Computed values

1. BaRu2O8 (C2/m): r2SCAN isochoric heat capacity C_V at T = 50 K 81 J/(mol K), isochoric heat capacity C_V at T = 100 K 138 J/(mol K), isochoric heat capacity C_V at T = 200 K 187 J/(mol K), isochoric heat capacity C_V at T = 298 K 213 J/(mol K), isochoric heat capacity C_V at T = 600 K 252 J/(mol K), isochoric heat capacity C_V at T = 1000 K 265 J/(mol K)
2. Co2N (Pnnm, orthorhombic): r2SCAN isochoric heat capacity C_V at T = 50 K 10.5 J/(mol K), isochoric heat capacity C_V at T = 100 K 30.3 J/(mol K), isochoric heat capacity C_V at T = 200 K 51.6 J/(mol K), isochoric heat capacity C_V at T = 298 K 61.5 J/(mol K), isochoric heat capacity C_V at T = 600 K 70.8 J/(mol K), isochoric heat capacity C_V at T = 1000 K 73.5 J/(mol K)
3. PdAsS (P2_13, cubic): r2SCAN isochoric heat capacity C_V at T = 50 K 16.5 J/(mol K), isochoric heat capacity C_V at T = 100 K 42.0 J/(mol K), isochoric heat capacity C_V at T = 200 K 63.0 J/(mol K), isochoric heat capacity C_V at T = 298 K 69.0 J/(mol K), isochoric heat capacity C_V at T = 600 K 73.2 J/(mol K), isochoric heat capacity C_V at T = 1000 K 74.4 J/(mol K)
4. Hf2AgTeO8 (Cmmm, orthorhombic): r2SCAN isochoric heat capacity C_V at T = 50 K 38 J/(mol K), isochoric heat capacity C_V at T = 100 K 98 J/(mol K), isochoric heat capacity C_V at T = 200 K 182 J/(mol K), isochoric heat capacity C_V at T = 298 K 228 J/(mol K), isochoric heat capacity C_V at T = 600 K 277 J/(mol K), isochoric heat capacity C_V at T = 1000 K 290 J/(mol K)
5. CsV3O6(SeO3)2 (P63): r2SCAN isochoric heat capacity C_V at T = 50 K 61 J/(mol K), isochoric heat capacity C_V at T = 100 K 140 J/(mol K), isochoric heat capacity C_V at T = 200 K 261 J/(mol K), isochoric heat capacity C_V at T = 298 K 328 J/(mol K), isochoric heat capacity C_V at T = 600 K 407 J/(mol K), isochoric heat capacity C_V at T = 1000 K 432 J/(mol K)
6. Ta2FeS6 (Cm, monoclinic): r²SCAN+rVV10 isochoric heat capacity C_V at T = 50 K 31.5 J/(mol K), isochoric heat capacity C_V at T = 100 K 86.4 J/(mol K), isochoric heat capacity C_V at T = 200 K 163.8 J/(mol K), isochoric heat capacity C_V at T = 298 K 192.6 J/(mol K), isochoric heat capacity C_V at T = 600 K 216.0 J/(mol K), isochoric heat capacity C_V at T = 1000 K 221.4 J/(mol K)
7. NiFeTi2Sb2 (R3m, rhombohedral): r2SCAN isochoric heat capacity C_V at T = 50 K 24.6 J/(mol K), isochoric heat capacity C_V at T = 100 K 76.2 J/(mol K), isochoric heat capacity C_V at T = 200 K 123.0 J/(mol K), isochoric heat capacity C_V at T = 298 K 136.8 J/(mol K), isochoric heat capacity C_V at T = 600 K 146.4 J/(mol K), isochoric heat capacity C_V at T = 1000 K 148.2 J/(mol K)
8. BaMn2O9P2 (C2, monoclinic): r²SCAN+U isochoric heat capacity C_V at T = 50 K 43 J/(mol K), isochoric heat capacity C_V at T = 100 K 104 J/(mol K), isochoric heat capacity C_V at T = 200 K 186 J/(mol K), isochoric heat capacity C_V at T = 298 K 237 J/(mol K), isochoric heat capacity C_V at T = 600 K 307 J/(mol K), isochoric heat capacity C_V at T = 1000 K 332 J/(mol K)